compound  symmetry  method  remark  result
LiSbTe<sub>2</sub>  R-3m  GGA-PBEsol  -  volume of the unit cell (hexagonal axes, Z = 3) 328.0 Å³
Rb2SrSnO4  I-4  r²SCAN  -  unit cell volume (16 atoms) 345.9 Å³; volume per atom 21.62 Å³
MoTiCl<sub>6</sub>  C2  r2SCAN+U+rVV10  -  unit-cell volume (Z = 2) 389.6 Å³
Sc<sub>2</sub>YSb<sub>3</sub>  I4/mmm  vdW-DF3-opt1  -  cell volume (Z = 2) 312.9 Å³
monoclinic Ga2AlInO6  #8  MACE-MPA-0 (machine-learned potential)  -  unit cell volume 231.8 Å³; number of formula units Z 2
Al<sub>2</sub>TlZr  P4/mmm  r²SCAN  -  unit cell volume 77.29 Å³; number of formula units Z 1
RhFe<sub>2</sub>Mn  I4/mmm  optPBE-vdW  doubtful  unit-cell volume (8 atoms) 93.16 Å³
LaPb  I41/amd  GGA-PBEsol  -  unit cell volume (8 atoms) 244.6 Å³
ordered Mg<sub>0.5</sub>Hg<sub>0.5</sub>S  Cm  LDA  -  cell volume (16 atoms) 376.0 Å³; volume per atom 23.50 Å³
Sc<sub>3</sub>SbSe<sub>2</sub>Te<sub>4</sub>  Pm  r2SCAN+D3(BJ)  -  unit cell volume (Z = 1) 284.6 Å³; volume per atom 28.46 Å³
MnGa4  Im-3m  rev-vdW-DF2  -  unit cell volume 173.5 Å³; number of formula units Z 2; volume per atom 17.35 Å³
Ag2CuAl  I-4m2  PET-MAD-S 1.6 (machine-learned potential)  -  unit-cell volume (8 atoms) 120.7 Å³
Fe3PtNi4  P4/mmm  EAM (force field)  -  unit-cell volume (8 atoms) 90.33 Å³
Hg<sub>6</sub>S<sub>2</sub>SeTe<sub>3</sub>  C2/m  GGA-PBEsol  -  unit cell volume 580.2 Å³; number of formula units Z 2; volume per atom 24.17 Å³
GeSiCSn  P3m1  PET-MAD-S 1.6 (machine-learned potential)  -  unit cell volume (Z = 3) 220.8 Å³
LaAcRb<sub>2</sub>Se<sub>4</sub>  P2/m  HSE  -  unit cell volume (8 atoms) 283.8 Å³
SrCaZnAs2  Cmc21  GGA-PBEsol  -  cell volume (20 atoms) 485.8 Å³; volume per atom 24.29 Å³
AlGa<sub>2</sub>Sb<sub>3</sub>  P3m1  LDA  -  unit-cell volume (6 atoms) 167.9 Å³
EuSi<sub>62</sub>S  R3m  r²SCAN  -  conventional cell volume (hexagonal axes, Z = 3) 3921 Å³; volume per atom 20.42 Å³
ZnPbSe<sub>2</sub>  P-6m2  rev-vdW-DF2  -  unit-cell volume 247.0 Å³; number of atoms in the cell 8
ZnAg<sub>2</sub>Sc  Cmcm  PET-OMat-S (machine-learned potential)  -  cell volume V (16 atoms) 292.1 Å³
NiLi<sub>4</sub>GeO<sub>6</sub>  C2  r2SCAN+U  -  conventional cell volume 195.4 Å³; number of atoms in the cell 24
NiPt<sub>2</sub>Ta  I-4m2  N12  -  cell volume (Z = 2) 114.9 Å³
Ge<sub>4</sub>S<sub>5</sub>Te<sub>3</sub>  Cm  GGA-PBEsol  -  unit-cell volume 520.2 Å³; number of formula units Z 2